Calculated properties

SrPbSn$_2$O$_6$ in P4$_2$/mcm by HSE06 => ΔE vs. I$\bar{4}$2m order 1.563 meV/atom